First-principles data

A (101)-oriented surface of orthorhombic ScNiSi [Pnma] (Sc$_2$Si-terminated, with Ni beneath) was studied in r2SCAN, where its directionally averaged tensile surface stress equals 0.5 N/m. A (001)-oriented surface of monoclinic V$_5$Te$_4$ [C2/m] (Te-terminated, with V beneath) was studied in r2SCAN, where its directionally averaged tensile surface stress equals 0.2 N/m. Within r2SCAN, a (010)-oriented surface of monoclinic Co$_3$Si$_4$ [C2/m] (Co$_3$Si$_4$-terminated, with Co$_3$Si$_4$ beneath) is found to have a directionally averaged tensile surface stress of 1.8 N/m. A (11-1)-oriented surface of monoclinic Bi$_5$Fe$_2$O$_{12}$ [C2/m] (Bi-terminated, with 3 O beneath) was studied in r2SCAN, where its directionally averaged tensile surface stress equals 2.3 N/m. Within r²SCAN+rVV10, a (111)-oriented surface of rock-salt LaSb (terminated by half a layer of La, with Sb beneath) is found to have a directionally averaged tensile surface stress of -0.4 N/m. Within r2SCAN, a (10-10)-oriented surface of D019 MoIr$_3$ (terminated by 2 Ir, with MoIr beneath) is found to have a directionally averaged tensile surface stress of 2.9 N/m. Within r2SCAN, the (001) surface of Ca4YS5 [I4/mmm] (ending in CaS over CaS and YS) is found to have a directionally averaged tensile surface stress of 1.1 N/m. A (100)-oriented surface of purple plague (AuAl$_2$) (terminated by half a layer of Au, with 2 Al beneath) was studied in r2SCAN, where its directionally averaged tensile surface stress equals 0.3 N/m. Within r2SCAN, a (10-1)-oriented surface of monoclinic CuAuSeS$_3$ [P2$_1$/m] (Se-terminated, with 2 S beneath) is found to have a directionally averaged tensile surface stress of -0.1 N/m. Within r²SCAN+rVV10, a (0001)-oriented surface of rhombohedral Bi$_3$In$_3$S$_8$ [R-3m] (terminated by half a layer of In, with In and 4 S beneath) is found to have a directionally averaged tensile surface stress of 1.0 N/m. Within r2SCAN, a (10-10)-oriented surface of hexagonal Li$_3$As [P6$_3$/mmc] (terminated by half a layer of Li, with Li$_2$As beneath) is found to have a directionally averaged tensile surface stress of 0.6 N/m. Within r2SCAN, the (103) surface of CaNi2Si2 [I4/mmm] (ending in Ni over Si) is found to have a directionally averaged tensile surface stress of -0.3 N/m.